DFT results

* ScTi2N3 [Immm]: DFT (r2SCAN) vibrational free energy (50 K) 73 meV/atom, vibrational free energy (100 K) 73 meV/atom, vibrational free energy (200 K) 68 meV/atom, vibrational free energy (298 K) 56 meV/atom, vibrational free energy (600 K) -15 meV/atom, vibrational free energy (1000 K) -164 meV/atom
* GdCu2O4 [C2/c]: r2SCAN+U largest atomic moment 6.89 μB, magnetisation 0.00 T, lead of parallel spins over the best other order -1 meV per magnetic atom